We ran r²SCAN with HSE06 band edges on Al substituting for Si in high-temperature barium metasilicate (in the growth regime where the defect forms most readily) and found that its defect formation energy ΔHD,q (q = +1, EF = EV) is 1.46 eV, its defect formation energy ΔHD,q (q = 0, EF = EV) is 2.26 eV and its defect formation energy ΔHD,q (q = -1, EF = EV) is 3.69 eV. We ran r²SCAN with HSE06 band edges on As on the Zn site in trigonal SrZn₂As₂ (strontium zinc arsenide) in P3̄m1 (in the growth regime where the defect forms most readily) (remark: further charges may be stable) and found that its defect formation energy ΔHD,q (q = +2, EF = EV) is 1.62 eV, its defect formation energy ΔHD,q (q = +1, EF = EV) is 1.27 eV, its defect formation energy ΔHD,q (q = 0, EF = EV) is 1.88 eV, its defect formation energy ΔHD,q (q = -1, EF = EV) is 2.49 eV, its defect formation energy ΔHD,q (q = -2, EF = EV) is 3.97 eV and its defect formation energy ΔHD,q (q = -3, EF = EV) is 5.39 eV. We ran r²SCAN with HSE06 band edges on Be substituting for B in rhombohedral Sr₇Zr(BO₃)₆ in R3̄ (in the growth regime where the defect forms most readily) and found that its defect formation energy ΔHD,q (q = +1, EF = EV) is 1.86 eV, its defect formation energy ΔHD,q (q = 0, EF = EV) is 2.50 eV and its defect formation energy ΔHD,q (q = -1, EF = EV) is 4.00 eV. We ran r²SCAN+rVV10 with HSE06 band edges on Mg on Cu's site in Cu2CdSnTe3S in Cm (in the growth that favours it most) and found that its defect formation energy ΔHD,q (q = +1, EF = EV) is 0.68 eV and its defect formation energy ΔHD,q (q = 0, EF = EV) is 1.39 eV. When Mn substituting for Mg in orthorhombic MgSiP₂ (magnesium silicon phosphide) in Pna2₁ (in the growth regime where the defect forms most readily) is calculated with r²SCAN with HSE06 band edges (remark: further charges may be stable), the defect formation energy ΔHD,q (q = -1, EF = EV) is 2.49 eV and the defect formation energy ΔHD,q (q = -2, EF = EV) is 5.50 eV. When Si on As's site in MgAs2 in I4122 (in the growth that favours it most) is calculated with r²SCAN with HSE06 band edges, the defect formation energy ΔHD,q (q = +3, EF = EV) is 1.76 eV, the defect formation energy ΔHD,q (q = +2, EF = EV) is 1.67 eV, the defect formation energy ΔHD,q (q = +1, EF = EV) is 1.52 eV, the defect formation energy ΔHD,q (q = 0, EF = EV) is 1.94 eV and the defect formation energy ΔHD,q (q = -1, EF = EV) is 2.59 eV. We ran r²SCAN with HSE06 band edges on Li at an interstitial site in anatase (titanium dioxide) (in the growth regime where the defect forms most readily) and found that its defect formation energy ΔHD,q (q = +1, EF = EV) is -3.46 eV and its defect formation energy ΔHD,q (q = 0, EF = EV) is 0.17 eV. When a S monovacancy in Janus SnSeS in P3m1 (in the growth regime where the defect forms most readily) is calculated with r²SCAN+rVV10 with HSE06 band edges (remark: further charges may be stable), the defect formation energy ΔHD,q (q = +2, EF = EV) is -0.26 eV, the defect formation energy ΔHD,q (q = +1, EF = EV) is 0.56 eV and the defect formation energy ΔHD,q (q = 0, EF = EV) is 1.43 eV.